DFT results

When BaCuZnAl (R3m, #160) is calculated with SevenNet-0 (machine-learned potential), the unit-cell volume (hexagonal axes, Z = 3) is 292.9 Å³ and the volume per atom is 24.41 Å³. We ran HSE06 on YLuZnIn (I4/mmm, #139) and found that its unit-cell volume is 384.1 Å³ and its number of atoms in the cell is 16. When rutile titanium(IV) oxide is calculated with PBEsol, the unit-cell volume (Z = 2) is 62.11 Å³. We ran r2SCAN on CuSiF6 (cupric hexafluorosilicate) (P-31c, #163) and found that its unit-cell volume is 167.7 Å³ and its number of atoms in the cell is 16.